Calculated properties

compound  symmetry  system  theory  density of states within about 0.4 eV of the Fermi level [states/eV per atom]
In2AlGaN2As2  Pm  1 + 1 superlattice  optB88-vdW  0.100